Calculated properties

Calculations on the (010) BaMgH4 surface (space group Cmcm) (top layer 2 H, then Ba, from the bulk band edges) with hybrid DFT (HSE06) yield a surface EA of 2.01 eV.
With r2SCAN+U, we obtain for the (10-1) surface of CsVF4 (space group P2/c) (ending in half a plane of Cs2F2 over 3 F, from the bulk band edges) a surface EA of 2.35 eV.
With hybrid DFT (HSE06), we obtain for the (001) BeZnGe2As4 surface (space group I-4) (top layer half a plane of As, then BeGe, from the bulk band edges) a surface EA of 4.16 eV.
Calculations on the (110) GaP2O6F surface (space group C2/c) (top layer O, then PO, from the bulk band edges) with hybrid DFT (HSE06) yield a surface EA of 4.58 eV.